compound	system	functional	result
orthorhombic Te2SO7(010) grown on cubic HfPdSn(100)	-	r2SCAN+rVV10 with HSE06 band edges	barrier height for holes going from Te2SO7 to HfPdSn -2.86 eV; barrier height for electrons going from HfPdSn to Te2SO7 1.39 eV
kotoite-type Mg3(BO3)2	Mg-site vacancy, site 2a at 0 0 0	HSE	double acceptor level (-/2-) above E_v 1.91 eV; double acceptor level (-/2-) below E_c 5.36 eV